Calculated properties

TaP (tantalum phosphide) in P63/mmc, (10-10) face
functional: r2SCAN meta-GGA
work function: 4.53 eV